{"formula": "Sr3Mg3Zn8", "sg": "No. 71", "xc": "r2SCAN", "reflectivity at 450 nm [%]": 64, "reflectivity at 550 nm [%]": 70, "reflectivity at 633 nm [%]": 74, "reflectivity at 650 nm [%]": 74}
{"formula": "La2PdAu3Ge4", "sg": "P-4m2", "xc": "r2SCAN", "reflectivity at 450 nm [%]": 50, "reflectivity at 550 nm [%]": 53, "reflectivity at 633 nm [%]": 53, "reflectivity at 650 nm [%]": 53}
{"formula": "RhPt6Zn", "sg": "No. 123", "xc": "r2SCAN", "reflectivity at 450 nm [%]": 65, "reflectivity at 550 nm [%]": 72, "reflectivity at 633 nm [%]": 74, "reflectivity at 650 nm [%]": 75}
{"formula": "Ca4Au10In3", "sg": "No. 64", "xc": "r2SCAN", "reflectivity at 450 nm [%]": 65, "reflectivity at 550 nm [%]": 72, "reflectivity at 633 nm [%]": 75, "reflectivity at 650 nm [%]": 75}
{"formula": "ZrVCo", "sg": "Imma", "xc": "r2SCAN", "reflectivity at 450 nm [%]": 58, "reflectivity at 550 nm [%]": 60, "reflectivity at 633 nm [%]": 62, "reflectivity at 650 nm [%]": 63}
{"formula": "Y2RhSi", "sg": "No. 38", "xc": "r2SCAN", "reflectivity at 450 nm [%]": 50, "reflectivity at 550 nm [%]": 58, "reflectivity at 633 nm [%]": 57, "reflectivity at 650 nm [%]": 58}
{"formula": "Mg8InAl2", "sg": "No. 44", "xc": "r2SCAN", "reflectivity at 450 nm [%]": 83, "reflectivity at 550 nm [%]": 82, "reflectivity at 633 nm [%]": 80, "reflectivity at 650 nm [%]": 80}
{"formula": "Pd7GaGe2", "sg": "I4/mmm", "xc": "r2SCAN", "reflectivity at 450 nm [%]": 54, "reflectivity at 550 nm [%]": 60, "reflectivity at 633 nm [%]": 64, "reflectivity at 650 nm [%]": 64}